First-principles data

GGA-PBEsol run on MgCu₄Al in F4̄3m finished: unit cell volume = 318.0 Å³, number of formula units Z = 4
HISS run on Tl₃CdBi in P2₁/m finished: volume of the unit cell = 291.8 Å³, number of atoms in the cell = 10
PBE+D3(BJ) run on ordered Sb₂S₁.₅Se₀.₅Te in Pm finished: volume of the conventional unit cell = 266.5 Å³, number of atoms in the cell = 10
r2SCAN meta-GGA run on BaPb₃Bi in R3m finished: conventional cell volume (hexagonal axes) = 580.6 Å³, number of formula units Z = 3
r2SCAN meta-GGA run on FeSbAs in P2/m finished: conventional cell volume = 112.2 Å³, number of formula units Z = 2
optPBE-vdW run on AgCuAl in Fmmm finished: cell volume V = 385.9 Å³, number of formula units Z = 8
r2SCAN meta-GGA run on RbY2CuS4 in Cmcm finished: unit cell volume (Z = 4) = 749.1 Å³
r2SCAN+rVV10 run on CdGe₂Se₂ in P3̄m1 finished: unit cell volume (5 atoms) = 124.0 Å³
N12 run on SrCaBi₂O₆ in R3 finished: cell volume (hexagonal axes) = 454.0 Å³, number of formula units Z = 3
r2SCAN meta-GGA run on Ti₁₅SbS₃₂ in R3̄m finished: unit cell volume (hexagonal axes, Z = 3) = 2881 Å³, volume per atom = 20.01 Å³
r2SCAN meta-GGA run on LiMg₂Al₂PTe₄ in C2 finished: cell volume V (Z = 4) = 1159 Å³
GGA-PBEsol run on Ti₃Se in R3̄c finished: volume of the conventional unit cell (hexagonal axes, Z = 6) = 435.4 Å³, volume per atom = 18.14 Å³